First-principles data

Q: What does r2SCAN+U give for Cl5 Cs1 Pu1 (Immm, No. 71)?
A: The magnetisation is 0.19 T.

Task: estimate the r2SCAN+rVV10 result for Ce2 In1 Rb3 Se6 (C2/m, No. 12).
Answer: magnetisation 0.062 T

Task: estimate the DFT (r2SCAN) result for C2 Si2 U3 (I4/mmm, No. 139).
Answer: magnetisation 0.14 T and spin polarisation at Fermi level 57 %

Task: estimate the DFT (r2SCAN) result for Ce1 Cu3 F12 Rb2 (Cm, No. 8).
Answer: magnetisation 0.040 T

Task: estimate the DFT (r2SCAN) result for Co2 In1 Np2 (P4/mbm, No. 127).
Answer: magnetisation 0.73 T and spin polarisation at Fermi level 56 %

Task: estimate the DFT (r2SCAN) result for Cu3 F8 Ru1 (C2, No. 5).
Answer: magnetisation 0.22 T and spin polarisation at Fermi level -100 %

Task: estimate the r2SCAN+rVV10 result for K4 Pu3 S8 Sb1 (R-3m, No. 166).
Answer: magnetisation 0.41 T

Q: What does DFT (r2SCAN) give for Ca1 La5 Mg6 (Cmmm, No. 65)?
A: The magnetisation is 0.012 T and the spin polarisation at Fermi level is -3 %.

Q: What does r2SCAN+rVV10 give for Bi2 Y6 Zn1 (P-62m, No. 189)?
A: The magnetisation is 0.28 T and the spin polarisation at Fermi level is 44 %.

Q: What does DFT (r2SCAN) give for B3 Nb1 Ni1 (Cmcm, No. 63)?
A: The magnetisation is 0.049 T and the spin polarisation at Fermi level is -50 %.

Task: estimate the DFT (r2SCAN) result for CaEuCu2As2 (P-3m1).
Answer: magnetisation 0.67 T and spin polarisation at Fermi level 93 %

Task: estimate the r2SCAN+U result for F9 K1 Ti3 (C2, No. 5).
Answer: magnetisation 0.23 T and spin polarisation at Fermi level 100 %